Calculations on Ce(HPO₃)₂ [P3̄m1] with r²SCAN+rVV10 yield a Bader volume averaged over Ce sites of 16.0 Å3, a Bader volume averaged over H sites of 9.9 Å3, a Bader volume averaged over P sites of 3.7 Å3 and a Bader volume averaged over O sites of 17.5 Å3.
With r²SCAN+rVV10, we obtain for K3SrMg2Cl9 [P-3m1] a Bader volume averaged over K sites of 23.5 Å3, a Bader volume averaged over Sr sites of 17.8 Å3, a Bader volume averaged over Mg sites of 5.4 Å3 and a Bader volume averaged over Cl sites of 33.9 Å3.
Calculations on TeSeBr [Cmcm] with r²SCAN+rVV10 yield a Bader volume averaged over Te sites of 25.9 Å3, a Bader volume averaged over Se sites of 31.2 Å3 and a Bader volume averaged over Br sites of 36.0 Å3.
With r2SCAN, we obtain for Sc₂HfN₂ [R3̄m] a Bader volume averaged over Sc sites of 15.7 Å3, a Bader volume averaged over Hf sites of 11.2 Å3 and a Bader volume averaged over N sites of 13.4 Å3.
Calculations on Hf3RhSi3 [Cmcm] with r2SCAN yield a Bader volume averaged over Hf sites of 14.4 Å3, a Bader volume averaged over Rh sites of 19.9 Å3 and a Bader volume averaged over Si sites of 17.3 Å3.
Calculations on Li₆MoN₄ [P4₂/nmc] with r2SCAN yield a Bader volume averaged over Li sites of 3.1 Å3, a Bader volume averaged over Mo sites of 12.1 Å3 and a Bader volume averaged over N sites of 19.2 Å3.
Calculations on Sr₂Pd₃CuSi₂ [P3m1] with r2SCAN yield a Bader volume averaged over Sr sites of 20.1 Å3, a Bader volume averaged over Pd sites of 22.9 Å3, a Bader volume averaged over Cu sites of 17.1 Å3 and a Bader volume averaged over Si sites of 20.2 Å3.
Calculations on PdAuSn₂ [P3̄m1] with r2SCAN yield a Bader volume averaged over Pd sites of 19.6 Å3, a Bader volume averaged over Au sites of 23.7 Å3 and a Bader volume averaged over Sn sites of 21.0 Å3.
Calculations on TiTaCuAu [P4mm] with r2SCAN yield a Bader volume averaged over Ti sites of 10.3 Å3, a Bader volume averaged over Ta sites of 18.5 Å3, a Bader volume averaged over Cu sites of 13.3 Å3 and a Bader volume averaged over Au sites of 20.9 Å3.
Calculations on Tl₂Cr₂VSe₆ [C2/m] with r2SCAN yield a Bader volume averaged over Tl sites of 29.7 Å3, a Bader volume averaged over Cr sites of 10.8 Å3, a Bader volume averaged over V sites of 10.5 Å3 and a Bader volume averaged over Se sites of 28.9 Å3.
Calculations on Y3RuRh2 [Cmmm] with r2SCAN yield a Bader volume averaged over Y sites of 14.4 Å3, a Bader volume averaged over Ru sites of 25.2 Å3 and a Bader volume averaged over Rh sites of 25.1 Å3.
With r2SCAN, we obtain for Sr₂AtO₆H [P1] a Bader volume averaged over Sr sites of 17.3 Å3, a Bader volume averaged over At sites of 11.4 Å3, a Bader volume averaged over O sites of 15.8 Å3 and a Bader volume averaged over H sites of 1.9 Å3.
With r2SCAN, we obtain for MgPd₈Sb₂ [Immm] a Bader volume averaged over Mg sites of 5.5 Å3, a Bader volume averaged over Pd sites of 17.8 Å3 and a Bader volume averaged over Sb sites of 17.1 Å3.
With r²SCAN+U+rVV10, we obtain for K₂Ti₃Cl₉ [P1̄] a Bader volume averaged over K sites of 21.5 Å3, a Bader volume averaged over Ti sites of 12.4 Å3 and a Bader volume averaged over Cl sites of 30.6 Å3.
With r2SCAN, we obtain for AgOsF₆ [R3̄] a Bader volume averaged over Ag sites of 19.7 Å3, a Bader volume averaged over Os sites of 10.5 Å3 and a Bader volume averaged over F sites of 15.1 Å3.
Calculations on TiFe₅ [Cmmm] with r2SCAN yield a Bader volume averaged over Ti sites of 9.5 Å3 and a Bader volume averaged over Fe sites of 12.7 Å3.
With r²SCAN+U, we obtain for CrSO₄ [Cmcm] a Bader volume averaged over Cr sites of 10.4 Å3, a Bader volume averaged over S sites of 3.5 Å3 and a Bader volume averaged over O sites of 14.5 Å3.
With r2SCAN, we obtain for Ag₅ZnSb [P4/mmm] a Bader volume averaged over Ag sites of 18.7 Å3, a Bader volume averaged over Zn sites of 13.9 Å3 and a Bader volume averaged over Sb sites of 27.3 Å3.
Calculations on PdAu₂Sn₄ [C2/m] with r2SCAN yield a Bader volume averaged over Pd sites of 19.7 Å3, a Bader volume averaged over Au sites of 25.0 Å3 and a Bader volume averaged over Sn sites of 22.9 Å3.
Calculations on CaTi(SO₄)₃ [R3c] with r2SCAN yield a Bader volume averaged over Ca sites of 12.5 Å3, a Bader volume averaged over Ti sites of 7.0 Å3, a Bader volume averaged over S sites of 3.4 Å3 and a Bader volume averaged over O sites of 16.1 Å3.
Calculations on SrCoRhO₆ [P1] with r²SCAN+U yield a Bader volume averaged over Sr sites of 17.5 Å3, a Bader volume averaged over Co sites of 6.6 Å3, a Bader volume averaged over Rh sites of 9.9 Å3 and a Bader volume averaged over O sites of 13.8 Å3.
Calculations on CaCu₂O₄ [I4₁/a] with r2SCAN yield a Bader volume averaged over Ca sites of 11.2 Å3, a Bader volume averaged over Cu sites of 8.9 Å3 and a Bader volume averaged over O sites of 11.8 Å3.
Calculations on ScZrIn₆ [P4/mmm] with r2SCAN yield a Bader volume averaged over Sc sites of 13.2 Å3, a Bader volume averaged over Zr sites of 18.0 Å3 and a Bader volume averaged over In sites of 24.8 Å3.
With r2SCAN, we obtain for Y₂FeGaC [P4/mmm] a Bader volume averaged over Y sites of 15.7 Å3, a Bader volume averaged over Fe sites of 17.1 Å3, a Bader volume averaged over Ga sites of 30.1 Å3 and a Bader volume averaged over C sites of 14.7 Å3.
Calculations on Hf₃Ga₅ [Cmcm] with r2SCAN yield a Bader volume averaged over Hf sites of 15.3 Å3 and a Bader volume averaged over Ga sites of 18.3 Å3.
With r2SCAN, we obtain for Cr₅B₃ [I4/mcm] a Bader volume averaged over Cr sites of 9.1 Å3 and a Bader volume averaged over B sites of 8.9 Å3.
With r²SCAN+rVV10, we obtain for SnS [I4/m] a Bader volume averaged over Sn sites of 28.9 Å3 and a Bader volume averaged over S sites of 29.3 Å3.
Calculations on LuFe₂O₄ [P1] with r²SCAN+U yield a Bader volume averaged over Lu sites of 11.9 Å3, a Bader volume averaged over Fe sites of 9.8 Å3 and a Bader volume averaged over O sites of 13.7 Å3.
With r2SCAN, we obtain for MgCuSi2As4 [I-4] a Bader volume averaged over Mg sites of 7.1 Å3, a Bader volume averaged over Cu sites of 16.0 Å3, a Bader volume averaged over Si sites of 14.2 Å3 and a Bader volume averaged over As sites of 30.9 Å3.
With r²SCAN+rVV10, we obtain for Ba₂Ca₂Bi₃ [C2/m] a Bader volume averaged over Ba sites of 31.8 Å3, a Bader volume averaged over Ca sites of 17.3 Å3 and a Bader volume averaged over Bi sites of 61.0 Å3.
Calculations on BaSnF₄ [Amm2] with r2SCAN yield a Bader volume averaged over Ba sites of 24.9 Å3, a Bader volume averaged over Sn sites of 22.3 Å3 and a Bader volume averaged over F sites of 16.1 Å3.
Calculations on Y₂Zn [Pnma] with r2SCAN yield a Bader volume averaged over Y sites of 20.3 Å3 and a Bader volume averaged over Zn sites of 37.0 Å3.